r²SCAN gives Sc2TiP3 in C2/m a cell volume V (24 atoms) of 420.5 Å³. r²SCAN gives Sc3Pd in Cmcm a unit cell volume (16 atoms) of 349.6 Å³. SOGGA gives Sc2Au4Cd3 in P-3m1, trigonal a cell volume (Z = 1) of 165.9 Å³. LDA gives TiNi3 in Pmmn, orthorhombic a unit cell volume (8 atoms) of 87.77 Å³. PBEsol gives Sc5GaN6 in P2/m a unit cell volume (12 atoms) of 130.6 Å³. PBEsol predicts that Mg5ZnS4Te2 in P3m1 has a conventional cell volume (Z = 1) of 301.9 Å³. r2SCAN+D4 predicts that Cd5ZnSe3Te3 in P3m1, trigonal has a unit-cell volume of 366.1 Å³ and a number of atoms in the cell of 12. LAK gives HgGeSb2 in R-3m, rhombohedral a unit cell volume (hexagonal axes, 12 atoms) of 337.5 Å³. r2SCAN+rVV10 predicts that BaSr2Cu3P3 in P-62m has a unit-cell volume (9 atoms) of 192.2 Å³ and a volume per atom of 21.35 Å³. r2SCANh predicts that Bi4O3(BO3)2 in P21/c, monoclinic has a unit cell volume (60 atoms) of 814.8 Å³ and a volume per atom of 13.58 Å³. r2SCAN+SOC gives NbW6Al in R-3m a volume of the unit cell (hexagonal axes, Z = 3) of 383.5 Å³. PBEsol gives β-tantalum heminitride a unit cell volume of 118.1 Å³ and a number of formula units Z of 3.